Calculated properties

* Ag2BiS3 (space group No. 2), (-121) surface plane, top layer 3 S, then Ag4Bi2: r²SCAN electron work function 5.47 eV
* C (space group Fd-3m), Mg on C's site next to S on C's site: HSE binding energy of the complex (positive = bound) for Fermi energy at the valence band edge 1.15 eV, binding energy of the complex (positive = bound) for Fermi energy at mid-gap 5.66 eV, binding energy of the complex (positive = bound) for Fermi energy at the conduction band edge 1.77 eV, binding energy of the complex (positive = bound) for neutral pair from neutral constituents 7.33 eV
* 2H-SnS2 (space group P-3m1), -1.6% biaxial strain in the (10-10) plane: r2SCAN+D3(BJ) mean atomic volume 22.4 Å³/atom
* Na4BaSi2Se6 (space group No. 5): r2SCAN+rVV10 zz component of the Ba electric-field-gradient tensor in its principal axis system -1.51 ×10²¹ V/m², Ba-site field-gradient asymmetry parameter 0.78, abs(CQ) for Ba 8.64 MHz, maximum barium nuclear quadrupole resonance (NQR) frequency 4.74 MHz, zz component of the Si electric-field-gradient tensor in its principal axis system -2.97 ×10²¹ V/m², Si-site field-gradient asymmetry parameter 0.17